[r2SCAN meta-GGA] Ti₄Mn₃Au [P4/mmm]: T_Curie = 632 K, T_MF = 927 K, Θ_CW = 926 K
[r2SCAN meta-GGA] RbMn(CN)3 [P21/c]: T_Curie = 97 K, T_MF = 141 K, bandwidth of the spin-wave dispersion = 85 meV, spin-wave stiffness = 171 meV Å², exchange stiffness = 1.0 pJ/m
[r2SCAN meta-GGA] 9R-barium rhodate: T_Curie = 263 K, T_MF = 651 K, Θ_CW = 627 K, bandwidth of the spin-wave dispersion = 820 meV
[r2SCAN meta-GGA] Cu₂MnSbO₄ [P-3m1]: T_Curie = 350 K, T_MF = 663 K, Θ_CW = 663 K, bandwidth of the spin-wave dispersion = 125 meV
[r²SCAN+U+rVV10] InVCl₄ [C2/c]: T_Curie = 16 K, T_MF = 47 K, Θ_CW = 47 K, bandwidth of the spin-wave dispersion = 24 meV, spin-wave stiffness = 19 meV Å², exchange stiffness = 0.10 pJ/m
[r²SCAN+rVV10] K₂CrSe₃ [C2/c]: T_Curie = 60 K, T_MF = 228 K, Θ_CW = 228 K, bandwidth of the spin-wave dispersion = 118 meV, spin-wave stiffness = 65 meV Å², exchange stiffness = 0.31 pJ/m
[r2SCAN meta-GGA] MnTiMoO₆ [P4₂nm]: T_Curie = 335 K, T_MF = 561 K, Θ_CW = 102 K, bandwidth of the spin-wave dispersion = 506 meV, spin-wave stiffness = 157 meV Å², exchange stiffness = 3.3 pJ/m
[r2SCAN meta-GGA] La2ScAs2 [P4/mbm]: T_Curie = 68 K, T_MF = 80 K, Θ_CW = 80 K, bandwidth of the spin-wave dispersion = 102 meV
[r2SCAN meta-GGA] MgGaF₆ [Fm-3m]: T_Curie = 117 K, T_MF = 172 K, Θ_CW = 172 K, bandwidth of the spin-wave dispersion = 803 meV
[r2SCAN meta-GGA] Cu₂IBr₄ [P1]: T_Curie = 29 K, T_MF = 40 K, Θ_CW = 40 K, bandwidth of the spin-wave dispersion = 39 meV
[r²SCAN+U] RbMnF₄ [P2₁/c]: T_Curie = 38 K, T_MF = 89 K, Θ_CW = 89 K, bandwidth of the spin-wave dispersion = 22 meV; vs measured: Curie-Weiss temperature = -14 K (powder, magnetic susceptibility)
[r2SCAN meta-GGA] ZrNi₄Rh [F-43m]: T_Curie = 261 K, T_MF = 340 K, Θ_CW = 340 K, bandwidth of the spin-wave dispersion = 624 meV
[r2SCAN meta-GGA] Sc2VPt9 [P4/mmm]: T_Curie = 185 K, T_MF = 375 K, Θ_CW = 375 K, bandwidth of the spin-wave dispersion = 311 meV
[r²SCAN+U+rVV10] CrBr₂Cl [C2/m]: T_Curie = 38 K, T_MF = 76 K, Θ_CW = 76 K, bandwidth of the spin-wave dispersion = 23 meV, spin-wave stiffness = 19 meV Å², exchange stiffness = 0.23 pJ/m
[r²SCAN+U] CrPO4·H2O [C2/c]: T_Curie = 15 K, T_MF = 24 K, Θ_CW = 24 K, bandwidth of the spin-wave dispersion = 8.6 meV, spin-wave stiffness = 11 meV Å², exchange stiffness = 0.16 pJ/m
[r²SCAN+U] Y₂CuB₄O₁₀ [P2₁/c]: T_Curie = 0.29 K, T_MF = 0.81 K, Θ_CW = 0.81 K, bandwidth of the spin-wave dispersion = 0.84 meV, spin-wave stiffness = 0.61 meV Å², exchange stiffness = 0.00 pJ/m